Q: What does HSE06 give for Y4MnS7 (Cm, No. 8)?
A: The calculated smallest direct gap is 2.03 eV.

Q: What does r²SCAN give for MoPd4Pt (P2/m)?
A: The compression modulus is 217 GPa.

Q: What does r2SCAN+rVV10 give for melt-quenched amorphous 61.3Al2O3–16.8ZrO2–15.1SiO2–6.7Li2O (mol%) (remark: a learned potential made the glass)?
A: The material density is 3.304 g/cm^3, the elastic modulus (E) is 140.173 GPa, the average coordination number of the cations is 4.608, the mean nearest-neighbour bond distance is 1.849 angstrom and the formation energy E_f is -3.196 eV per atom.

Task: estimate the HSE06 result for Li5Mn3Fe2O10 (P-1, No. 2).
Answer: magnitude of the largest Fe magnetic moment within atomic spheres 3.93 μ_B, magnitude of the largest Mn magnetic moment within atomic spheres 3.40 μ_B and magnitude of the largest O magnetic moment within atomic spheres 0.10 μ_B

Task: estimate the r2SCAN+rVV10 result for Bi2ZnS4 (Fd-3m, No. 227).
Answer: S quadrupolar asymmetry parameter ηQ 0.00, absolute value of the nuclear quadrupole coupling constant of sulfur 9.82 MHz and highest S NQR frequency 4.91 MHz

Q: What does HSE06 give for a defect pair of a Mo vacancy and N on the S site (V_{Mo}–N_{S}) in 2H-molybdenum disulfide (remark: N_S–v_Mo can rearrange into a lower defect)?
A: The association energy (Fermi energy at the valence band edge, > 0 is attractive) is 0.63 eV and the association energy (neutral pair from neutral constituents, > 0 is attractive) is 0.63 eV.

Task: estimate the PET-MAD-S 1.6+D3(BJ) (machine-learned potential) result for BiSbTe5 (Cm).
Answer: lowest q = 0 optical phonon frequency ν_opt (minus sign if imaginary) 36.62 cm-1

Q: What does r2SCAN+D3(BJ)-ATM give for NaLiSrBr4 (Cm, No. 8)?
A: The volume is 30.6 Å^3/atom.